Simulation summary

When PbLa<sub>2</sub>S<sub>4</sub> in No. 122 (wavelength: 193) is calculated with HSE06 with independent particles, the α<sub>HSE06</sub>(193 nm) is 153.45 per μm, the HSE06 high-frequency dielectric constant in the independent-particle approximation is 7.63 and the Abbe number ν<sub>d</sub> calculated with HSE06 bands is 10.3.